Compound & Symmetry & Method & Result \\
\hline
Ru2CuAl3 & P4/mmm & r2SCAN & unit cell volume (Z = 1) 79.19 Å³; volume per atom 13.20 Å³ \\
Br5 Cs2 I1 Zr1 & I4mm & SevenNet-l3i5 (machine-learned potential) & unit cell volume (18 atoms) 735.8 Å³ \\
titanium indium lead nitride (Ti$_{4}$InPbN$_{2}$) & P$\bar{6}$m2 & PBEsol & unit cell volume 116.1 Å³; number of formula units Z 1 \\
tin germanide (Sn$_{3}$Ge$_{2}$) & Imm2 & PBEsol & unit cell volume (20 atoms) 597.5 Å³ \\
chromium phosphide (Cr$_{2}$P) & Pnnm & r2SCAN & unit cell volume 478.8 Å³; number of formula units Z 12; volume per atom 13.30 Å³ \\
CSi7 & Amm2 & PET-OMat-S (machine-learned potential) & unit cell volume 281.4 Å³; number of atoms in the cell 16 \\
titanium oxide (TiO$_{2}$) & Fd$\bar{3}$m & r2SCAN & unit cell volume 583.4 Å³; number of atoms in the cell 24; volume per atom 24.31 Å³ \\
barium copper telluride (BaCu$_{2}$Te$_{2}$) & Pnma & r2SCAN & unit cell volume 517.2 Å³; number of atoms in the cell 20 \\